Calculated properties

With DFT (PBEsol), we obtain for RuTa3 (space group P4/mmm, #123) (-0.75% biaxial strain in the (001) plane) a D(E) averaged from about 0.2 eV below to about 0.2 eV above E_F of 0.448 states/eV per atom, a mean magnitude of the group velocity on the Fermi surface of 5.502 10⁵ m/s, a total energy per atom referenced to zero strain of 2.439 meV/atom and an average in-plane normal stress (+ tensile, − compressive) of -3.144 GPa. Calculations on a fcc actinium(100) contact on hexagonal copper scandium oxide (11-20) with r2SCAN+rVV10 with HSE06 band edges (remark: this method failed a lab check: a barrier's change between two metals on one substrate) yield an n-type Schottky barrier height of 1.28 eV and a p-type Schottky barrier height of 2.37 eV. With r2SCAN+U, we obtain for trititanium pentaoxide (space group C2/m, #12) (at 600 K) a κ_L ∥ a (within one 100 nm grain) of 2.9 W m⁻¹ K⁻¹, a κ_L ∥ b (within one 100 nm grain) of 5.9 W m⁻¹ K⁻¹ and a κ_L ∥ c (within one 100 nm grain) of 2.8 W m⁻¹ K⁻¹. Calculations on HoDy2Rb3S6 (space group C2/m, #12) with r2SCAN+rVV10 yield a hole effective mass along [010] of 0.64 m_0, a hole effective mass along the a axis of 0.64 m_0 and a hole effective mass perpendicular to the ab plane of 4.5 m_0. Calculations on Bi2S2BrCl (space group Pmm2, #25) with r2SCAN+rVV10 yield an average Bader volume of Bi of 21.8 Å^3, an average Bader volume of S of 29.9 Å^3, an average Bader volume of Br of 37.5 Å^3 and an average Bader volume of Cl of 32.4 Å^3. Calculations on epsilon-indium(II) selenide (-2% uniaxial strain along [0001]) with PET-MAD-S 1.6+D3(BJ) (machine-learned potential) yield a volume of 28.9 Å3/atom. With DFT (r2SCAN), we obtain for KCuZnF6 (space group Imma) an electron effective mass m* of 3.40 m_0. With r2SCAN+rVV10, we obtain for SnSe3 (space group P21/m, #11) (at 300 K) a median mean free path of heat-carrying phonons of 8.6 nm, a median group velocity v_g of the heat carriers of 1.4 km s⁻¹ and a median τ_ph (heat carriers) of 5.7 ps. Calculations on a W interstitial defect (W_i) in zinc-blende gallium(III) arsenide with r2SCAN with HSE06 band edges yield a number of unpaired electrons per defect of charge +2 of 2, a number of unpaired electrons per defect of charge +1 of 1 and a number of unpaired electrons per defect of charge 0 of 0.00. With HISS+SOC, we obtain for the (100) NbHfAlO6 surface (space group P42nm, #102) (9.3 Å film) an E_vac − E_CBM of 4.40 eV. With DFT (r2SCAN), we obtain for Zr2O (space group Pnnm, #58) (no spin) a volume of 15.9 Å3/atom. Calculations on MnAg6Se4 (space group I-42m, #121) with DFT (r2SCAN) yield a DOS at E_F of 0.015 per eV per atom. With r2SCAN+U and r2SCAN+U+rVV10, we obtain for K2Mo2O5(C2O4)2·2H2O (space group P21/c, #14) an ε_inf of 2.78, an ionic part of the relative permittivity of 3.55, an optical index n of 1.67, a n_max − n_min of 0.219, a reflectance in the transparent region below the gap of 0.063 and an electronic polarisability of 30.0 Å³ per formula unit. Calculations on ZnAuSr3 (space group Pmmn, #59) with DFT (r2SCAN) yield a plasma frequency of 3.00 eV, a root-mean-square Fermi velocity of 4.09 ×10⁵ m/s, a ρ_0λ product of 24.5 ×10⁻¹⁶ Ω m², a minimum unscreened plasma frequency of 2.72 eV, a Drude plasma energy (maximum over directions) of 3.23 eV and an electrical resistivity times electron mean free path (ρ·λ) for transport along the best axis of 22.4 ×10⁻¹⁶ Ω m². Calculations on RuZr6Br15 (space group Im-3m, #229) with r2SCAN+rVV10 yield a J_s of 0.018 T and a Fermi-level spin polarization of -90 %. Calculations on C16H13NO5S2Se (space group P21, #4) with hybrid DFT (HSE06) yield a calculated bandgap of 3.72 eV. With DFT (r2SCAN), we obtain for TiPt5As (space group P4/mmm) an electronic density of states N(E_F) with SO coupling of 0.73 per eV per atom. Calculations on NpCe3Na4S8 (space group R-3m, #166) with r2SCAN shifted to the HSE06 gap yield a calculated onset–gap separation (E_onset − E_gap) of 0.10 eV, a direct absorption edge (α = 10 μm⁻¹) of 2.78 eV, a direct absorption coefficient at 589 nm of 2.1 per μm and an ideal PCE at 0.5 μm absorber thickness (direct transitions only) of 19.9 %. With DFT (r2SCAN), we obtain for BiLaNa2TeS3 (space group Pm, #6) (+1% uniaxial strain along [001]) an ε_s of 26.5. Calculations on hole transport in Nb3Sr2CsO10 (space group P4/mmm, #123) with HSE06 with spin–orbit coupling yield a thermopower S with 1e+18 carriers/cm³ at 300 K of 750 μV/K, a thermopower S with 1e+19 carriers/cm³ at 300 K of 552 μV/K, a thermopower S with 1e+20 carriers/cm³ at 300 K of 355 μV/K and a thermopower S with 1e+21 carriers/cm³ at 300 K of 160 μV/K. Calculations on a neutral missing Si atom (VSi) in β-trisilicon tetranitride (Si-rich) with DFT (r2SCAN) yield a defect formation energy without geometry optimisation of 12.48 eV and a Δμ_tot of 4 μ_B. With MACE-MPA-0 (machine-learned potential), we obtain for HgPtTi (space group P4/nmm, #129) a lowest zone-centre optic mode frequency (negative when imaginary) of 39.12 cm⁻¹. With r2SCAN+rVV10, we obtain for Cr4Sb2P3 (space group P-1, #2) a magnetic moment of 0.00 μB/atom. With DFT (r2SCAN), we obtain for Sc8P3Se4 (space group C2/m, #12) a spectral position of the reflectivity minimum of 610 nm and a reflectivity at the bottom of the spectral dip of 26 %.